DFT results

When CaCu6Al5 in Fddd, #70 is calculated with r²SCAN, the formation energy relative to the convex hull is 0.0 meV atom⁻¹, the atomization energy per atom is 3.96 eV atom⁻¹, the DOS(EF) is 0.22 per eV per atom, the band-structure Sommerfeld coefficient γ_band is 6.1 mJ/(mol K²) and the density is 5.34 g/cm3.